Ta4NbC4 (tantalum niobium carbide) in I4/m, (001) slab, 4.4 Å thick layer by r2SCAN -> E_vac − EF 3.42 eV